| compound | symmetry | method | result |
|---|---|---|---|
| MnP-type NiSi | Pnma | PBE | conventional cell volume 97.81 Å³; number of atoms in the cell 8 |
| Ru₂SeS₃ | P2₁ | r2SCAN+rVV10 | conventional cell volume 185.8 Å³; number of atoms in the cell 12; volume per atom 15.48 Å³ |
| Sc4TaPN4 | Immm | PBEsol | conventional cell volume (Z = 2) 243.1 Å³ |
| InZnCuBa | R3m | PBEsol | conventional cell volume (hexagonal axes, 12 atoms) 302.4 Å³ |
| PtTaAs | Pnma | PBEsol | conventional cell volume (12 atoms) 198.2 Å³ |
| MoSI | F4̄3m | r²SCAN | conventional cell volume (Z = 16) 1149 Å³ |
| Ta₃N | Fddd | r²SCAN | conventional cell volume 939.5 Å³; number of atoms in the cell 64 |
| Pu₃RbCs₂F₁₂ | R3̄m | r²SCAN | conventional cell volume (hexagonal axes, Z = 3) 1298 Å³ |
| Ni₂PdCo | C2/m | PBEsol | conventional cell volume (8 atoms) 92.75 Å³ |
| WMoSe2Te2 | P-6m2 | optB88-vdW | conventional cell volume 145.7 Å³; number of atoms in the cell 6 |
| Ga₃Cd₂ZnV | C2/m | r²SCAN | conventional cell volume (14 atoms) 247.5 Å³ |
| WSnO₅ | I4mm | r²SCAN | conventional cell volume 260.8 Å³; number of atoms in the cell 14 |
| BaMg(CO3)2 | R-3 | PBEsol | conventional cell volume (hexagonal axes) 364.2 Å³; number of atoms in the cell 30 |
| BeMgO2 | P3m1 | PBE | conventional cell volume 115.3 Å³; number of atoms in the cell 12 |
| SnCuNi₂ | Pmmm | r²SCAN | conventional cell volume 207.6 Å³; number of atoms in the cell 16 |
| BiPd₆Ba₂Sb | C2/m | r2SCAN+rVV10 | conventional cell volume (Z = 2) 481.2 Å³ |